First-principles data

CsCeCoS3 (Cmcm) was studied in r²SCAN+rVV10, where its field gradient Vzz (Cs) equals 6.08 ×10²¹ V/m², its field gradient's asymmetry (Cs) equals 0.94, its quadrupole coupling size (Cs) equals 0.504 MHz, its highest NQR line (Cs) equals 0.098 MHz, its field gradient Vzz (Co) equals 1.98 ×10²¹ V/m² and its field gradient's asymmetry (Co) equals 0.89.
Within r²SCAN+rVV10, tetragonal La₄Bi₄O₃S₈F (I4̄2m) is found to have a mean Bader basin volume (La) of 19.2 Å³, a mean Bader basin volume (Bi) of 23.4 Å³, a mean Bader basin volume (O) of 12.7 Å³, a mean Bader basin volume (S) of 28.0 Å³ and a mean Bader basin volume (F) of 11.4 Å³.
monoclinic CuAl₂Se₃Cl (Cm) was studied in PBEsol, where its shear modulus (Hill average) equals 18.30 GPa, its Young's modulus (Hill average) equals 46.48 GPa, its Poisson's ratio (Hill average) equals 0.270, its longitudinal speed of sound in a polycrystal equals 3.844 km/s and its transverse speed of sound in a polycrystal equals 2.157 km/s.
Within r²SCAN+rVV10 with HSE06 band edges, substitutional Se on the As site in orthorhombic silicon diarsenide (Pbam) (4h site at (0.05, 0.89, 0.5), under the most favorable growth conditions for the defect) (remark: further charges may be stable) is found to have a formation energy with Fermi level in mid gap of 0.91 eV.